compound & symmetry & method & result \\
\hline
orthorhombic Mg$_2$TiB$_6$ & #65 & DFT (PBEsol) & cell volume (Z = 2) 162.3 Å³; volume per atom 9.017 Å³ \\
Eu2AgGa7 & P-4m2 & r2SCAN meta-GGA & cell volume 201.7 Å³; number of atoms in the cell 10 \\
trigonal TiMoN & #156 & DFT (PBE) & cell volume 36.90 Å³; number of atoms in the cell 3; volume per atom 12.30 Å³ \\
tetragonal TaMoC$_2$ & #123 & PET-OMat-S (machine-learned potential) & cell volume 43.35 Å³; number of atoms in the cell 4 \\
tetragonal MoAl$_3$ & #123 & r2SCAN meta-GGA & cell volume (Z = 1) 62.19 Å³; volume per atom 15.55 Å³ \\
purple plague (AuAl2) & Fm-3m & DFT (PBE) & cell volume 222.4 Å³; number of atoms in the cell 12; volume per atom 18.53 Å³ \\
orthorhombic MnAlVO$_4$ & #74 & r2SCAN+U & cell volume (28 atoms) 293.2 Å³; volume per atom 10.47 Å³ \\
monoclinic HgZn$_3$SSe$_3$ & #8 & DFT (PBEsol) & cell volume (16 atoms) 367.2 Å³ \\